DFT results

## WAl2 (space group Cmcm)
r²SCAN results
density of states at the Fermi energy: 0.25 per eV per atom

## HfRhPtZn (space group F-43m)
r²SCAN results
C_abs/V of a small sphere in water (400–700 nm): 17 μm²/μm³
C_abs/V of a small sphere in water (700–1350 nm): 6.8 μm²/μm³

## LaSeO₃Cl (space group No. 11)
LDA results
mean atomic volume: 22 Å³/atom

## Mn₃Rh₄Ge (space group No. 139)
r²SCAN results
density of states at the Fermi energy: 0.52 per eV per atom

## Pr3RuI3 (space group P21/m), (100) surface, ending in I over I and Pr
r²SCAN+rVV10 results
I surface-atom displacement along the outward normal, referenced to the slab center: 0.03 angstrom

## RbNa₆Hg₄ (space group No. 187)
r²SCAN results
ε′(633 nm): -11
ε2 at 633 nm: 6.4

## CuRe₂(NH₃)₄O₈ (space group No. 2)
r²SCAN+rVV10 results
ΔHf: -0.9 eV per atom

## Cm3P2S (space group Immm)
r²SCAN results
density of states at the Fermi energy: 0.27 per eV per atom

## Sc₂(HPO₃)₃(112̄2) slab (space group No. 176), terminated by H (out of H₂O₂) over O, O (out of PO), HO (out of HPO), Sc₂PO, O, P (out of HPO), P (out of PO), HO₂ (out of H₂O₂) and 2 O
r²SCAN results
specific surface energy: 0.4 J/m^2

## Fe₄O₅ (space group No. 63)
r²SCAN results
remark: the magnetic order is undecided
total magnetic moment per atom: 0.5 μB per atom

## Zr₄FeIr (space group No. 97)
r²SCAN results
Drude plasma frequency: 2.28 eV
RMS Fermi velocity: 2.25 ×10⁵ m/s
ρλ: 24.1 ×10⁻¹⁶ Ω m²
minimum plasma frequency: 2.25 eV
Drude plasma energy (maximum over directions): 2.34 eV
resistivity × MFP along the best axis: 23.9 ×10⁻¹⁶ Ω m²

## BaSrMgAs₂ (space group No. 36)
HSE06 results
calculated E_gap: 1.5 eV

## InN (112̄0) on tetragonal BaTiO₃ (110)
r²SCAN+rVV10 results
separation work: 1.35 J/m^2
shortest distance across the interface: 2.05 angstrom
dipole-induced potential shift at the interface: 0.576 eV

## Pd₉Ag₂Au (space group No. 123)
r²SCAN results
single-crystal elastic constant C11: 199 GPa
single-crystal elastic constant C12: 143 GPa
single-crystal elastic constant C13: 146 GPa
single-crystal elastic constant C33: 201 GPa
single-crystal elastic constant C44: 74.9 GPa
single-crystal elastic constant C66: 72.5 GPa

## CsCuPuSe₃ (space group No. 63)
r²SCAN+rVV10 shifted to the HSE06 gap results
long-wavelength refractive index: 2.83
clamped-ion dielectric permittivity ε(∞): 8.02
double refraction at long wavelengths: 0.828
birefringence Δn at 589 nm: 0.876
direct-transition absorption onset at α = 1 × 10⁴ cm⁻¹: 1.29 eV

## NiGaF₆ (space group No. 148), ISPIN = 1
OFR2 results
near-Fermi-level density of states (DOS, window half-width ≈ 0.4 eV): 0.596 states/eV per atom

## Pnma TiSi(001) on Pna21 ZnGeN2(100)
r²SCAN+rVV10 results
shortest distance across the interface: 1.79 angstrom
dipole-induced potential shift at the interface: -0.80 eV

## CrNi3Sb4 (space group P-3m1)
r²SCAN results
ε″ (interband, 0.5 eV): 72
ε″ (interband, 0.75 eV): 42
ε″ (interband, 1 eV): 30
ε″ (interband, 1.25 eV): 25
ε″ (interband, 1.5 eV): 21
ε″ (interband, 2 eV): 17

## Ba2Zn3As2O2 (space group I4/mmm)
r²SCAN results
total magnetic moment per atom: 0.0 μB per atom

## Ra₃SnO (space group No. 221), temperature: 300, bands: hse06, doping: 20
Boltzmann transport with scattering in proportion to the density of states (r²SCAN's bands fitted to HSE06's, with spin-orbit coupling) results
thermopower at room temperature for electron doping of 10²⁰ cm⁻³ in the DOS scattering model: -22 μV/K
Seebeck coefficient α at room temperature for 10²⁰ cm⁻³ hole doping with relaxation time τ ∝ 1/DOS: 12 μV/K

## LiZn₂InTe₄ (space group No. 82), light: lamp, lifetime: 1, gap: HSE06, bands: semilocal
a photovoltaic cell's simulation (drift-diffusion, with HSE06's gap and AMSET on r²SCAN's bands) results
light-to-electricity conversion efficiency under the lamp: 25.0 %
PV cell open circuit voltage under lamp irradiation: 0.73 V
Jsc/Pin under the lamp: 446 mA/W
fill factor under lamp illumination: 77 %

## LiAuIn (space group No. 194)
r²SCAN results
mass per unit volume: 9.32 g/cm^3
formation energy with respect to competing phases: -19 meV/atom
atomization energy per atom: 2.96 eV per atom
total density of states (TDOS) at EF: 0.27 per eV per atom

## PbPtO₂ (space group No. 74)
r²SCAN results
E_hull: 10 meV/atom
atomization energy per atom: 4.45 eV per atom
mass per unit volume: 11.69 g/cm^3
formation energy with SOC: -0.843 eV per atom

## Zn₃PbHg₂S₆ (space group No. 1)
AM05 results
electron effective mass m*: 0.25 m0

## Fe₃Pd₄ (space group No. 12)
r²SCAN results
(ρλ)_max (worst transport axis): 14.2 ×10⁻¹⁶ Ω m²
spin polarisation of the current: 60 %

## ordered Hf₀.₅Zr₀.₅O₂ (space group No. 65), Ti substitutional on Zr (Ti_Zr)
DD-RSH-CAM results
luminescence band width at room temperature for capture of a hole by the defect with charge -1: 0.80 eV

## EuBS₃O₁₂ (space group No. 15)
r²SCAN results
hole effective mass mh* normal to the (001) plane: 22 m0
effective hole mass parallel to b: 33 m0

## Co₃Si (space group No. 194), Pd substitutional on Si (Pd_Si), 1 out of 6
OFR2 results
remark: doubtful: the cells may be in different spin or electronic states, so their differences needn't come from the stated change
near-Fermi-level density of states (DOS, window half-width ≈ 0.4 eV): 1.158 states/eV per atom
total spin moment ms of the cell: 23.05 Bohr magnetons

## TaCoRuGa (space group No. 216)
r²SCAN results
single-crystal elastic constant C11: 305 GPa
single-crystal elastic constant C12: 193 GPa
single-crystal elastic constant C44: 124 GPa

## SnVSe2 (space group P-6m2)
r²SCAN results
MFA critical temperature Tc: 178 K
Weiss constant θ: -399 K
spin-wave bandwidth: 153 meV
largest spin-wave velocity: 75 km/s

## TaCo₂ (space group No. 227), ε_[111] = -3%, uniaxial
PBEsol+DMFT results
highest long-lived on-site d-electron moment in the paramagnetic (PM) phase: 0.281 Bohr magnetons
largest instantaneous d-shell moment m_inst: 1.477 Bohr magnetons
effective mass enhancement: 1.362

## Ba2CuMgSb2F14 (space group P-1)
r²SCAN+U results
main component Vzz of the EFG tensor at Mg: -1.08 ×10²¹ V/m²
ηQ(Mg): 0.29
Mg NQCC (absolute value): 5.17 MHz
highest NQR transition frequency for Mg: 1.53 MHz